DFT results

With r2SCAN, we obtain for CuGa2 with 3 of 14 Ga atoms replaced by Pb (remark: it fails the test of stability) a volume change relative to the constituent elements of -3.82 %, a formation enthalpy ΔH_f of 0.0283 eV/atom and an E_hull (compound itself excluded from the hull) of 0.101 eV/atom.